Crystal; Symmetry; Case; Functional; Remark; Result
Cu₂Al₂Se₃S; C2; -; r2SCAN with spin–orbit coupling; -; undoped conductivity over relaxation time (900 K) 0.00020 ×10¹⁸ per Ω m s
MnFe₂In₃; Cmmm; -; DFT-LDA; doubtful: it includes the strain energy of another functional's geometry; energy of formation 0.30 eV per atom
PtAs2; Pa-3; S on As's site, in the growth that favours it most; r2SCAN with HSE06 band edges; further charges may be stable; formation energy with Fermi level in mid gap 0.03 eV
Cs₄AuBrF₂; I4/mmm; -; r2SCAN with spin–orbit coupling; -; "valence spin splitting 0.00 meV; valence spin splitting coefficient α 0.00 eV Å; conduction split off energy 0.50 eV; conduction spin splitting 0.00 meV; conduction spin splitting coefficient α 0.00 eV Å"